Simulation summary

Calculations on DyFe2B2 (dysprosium iron boride) [No. 139] with r2SCAN yield a cell volume V of 118.1 Å³ and a number of formula units Z of 2.

With GFN1-xTB (tight binding), we obtain for InAlP2 (indium aluminum phosphide) [No. 156] a cell volume V of 95.25 Å³ and a number of formula units Z of 1.

With r2SCAN, we obtain for Na4Y3ScO8 [R-3m] a cell volume V (hexagonal axes, Z = 3) of 636.0 Å³.

Calculations on w-BN [No. 186] with PET-OMat-S (machine-learned potential) yield a cell volume V of 23.85 Å³ and a number of atoms in the cell of 4.

Calculations on CaZnSbH [P3m1] with MS0 yield a cell volume V (4 atoms) of 78.43 Å³.

With r²SCAN+rVV10, we obtain for intermetallic CaHgSn [No. 186] a cell volume V (Z = 2) of 155.0 Å³.

With PET-MAD-S 1.6 (machine-learned potential), we obtain for intermetallic Ti3TaSn2 [No. 164] a cell volume V of 108.4 Å³ and a number of formula units Z of 1.

Calculations on Ta3Au3Zn3Al2Ga [P-1] with HSE06 yield a cell volume V (Z = 2) of 384.3 Å³ and a volume per atom of 16.01 Å³.

With rev-vdW-DF2, we obtain for GeSbSe [No. 164] a cell volume V (6 atoms) of 160.4 Å³.

Calculations on GaCl2F [No. 71] with r²SCAN+rVV10 yield a cell volume V (8 atoms) of 151.6 Å³ and a volume per atom of 18.95 Å³.

Calculations on C12H14CoN4O5Se2 [No. 2] with r²SCAN+rVV10 yield a cell volume V of 808.6 Å³ and a number of formula units Z of 2.

Calculations on intermetallic MgSc3Pt2 [No. 123] with r2SCAN yield a cell volume V (Z = 1) of 115.8 Å³ and a volume per atom of 19.31 Å³.

With r²SCAN+rVV10, we obtain for TlCdPaBr6 (thallium cadmium protactinium bromide) [No. 163] a cell volume V (18 atoms) of 639.7 Å³.

With HISS, we obtain for intermetallic TiPd3Au2 [No. 65] a cell volume V (Z = 2) of 187.3 Å³.

Calculations on Ti2ZnN MAX phase with PBEsol yield a cell volume V (Z = 2) of 102.2 Å³.

With r2SCAN, we obtain for intermetallic KCo2In9 [No. 191] a cell volume V (12 atoms) of 280.9 Å³.

Calculations on BaRuP (barium ruthenium phosphide) [No. 129] with MACE-MPA-0 (machine-learned potential) yield a cell volume V (6 atoms) of 161.7 Å³.

With SevenNet-0 (machine-learned potential), we obtain for Zr6CN5 [No. 12] a cell volume V (Z = 2) of 298.7 Å³.

Calculations on In3AsSb2 [No. 119] with SCAN yield a cell volume V of 389.6 Å³ and a number of atoms in the cell of 12.

Calculations on intermetallic Ni4In3 [No. 139] with r2SCAN yield a cell volume V of 212.5 Å³, a number of atoms in the cell of 14 and a volume per atom of 15.18 Å³.

Calculations on CaMg2ZnN (calcium magnesium zinc nitride) [No. 123] with PBEsol yield a cell volume V of 88.43 Å³ and a number of formula units Z of 1.

With r2SCAN, we obtain for Sr4Ni3O9 [P321] a cell volume V (48 atoms) of 600.0 Å³.

Calculations on MAX-phase Mn2GaC with PBE yield a cell volume V of 88.80 Å³ and a number of atoms in the cell of 8.

With HSE06, we obtain for Rb2InBiBr6 (rubidium indium bismuth bromide) [No. 225] a cell volume V (Z = 4) of 1665 Å³.

With r²SCAN+U, we obtain for MnWO4 (manganese tungsten oxide) [No. 109] a cell volume V (24 atoms) of 280.6 Å³.

With r²SCAN+rVV10, we obtain for RbTaOBr4 [No. 5] a cell volume V (Z = 2) of 388.4 Å³.

Calculations on LiI (lithium iodide) [No. 225] with r²SCAN+rVV10 yield a cell volume V of 213.2 Å³, a number of formula units Z of 4 and a volume per atom of 26.65 Å³.

With r2SCAN, we obtain for BaMg4Ge2 (barium magnesium germanide) [No. 136] a cell volume V (Z = 2) of 338.9 Å³.

With LDA, we obtain for SrNi3Ge2 [P63/mmc] a cell volume V of 188.5 Å³ and a number of atoms in the cell of 12.

Calculations on intermetallic ZrNbCr4 [No. 216] with LDA yield a cell volume V of 327.9 Å³ and a number of formula units Z of 4.

With PET-OMat-S (machine-learned potential), we obtain for Pb2ZnSnTe4 (lead zinc tin telluride) [No. 99] a cell volume V (Z = 1) of 259.7 Å³.

Calculations on InGaAl2Sb2As2 [No. 8] with HSE06 yield a cell volume V of 437.5 Å³ and a number of formula units Z of 2.